Simulation summary

Within r2SCAN, LaRhTl2 (Cmcm) is found to have a conventional cell volume of 390.2 Å³ and a number of atoms in the cell of 16.
Au8In2SnPbSb4 (Cmmm) was studied in PBEsol, where its unit-cell volume (32 atoms) equals 728.8 Å³ and its volume per atom equals 22.77 Å³.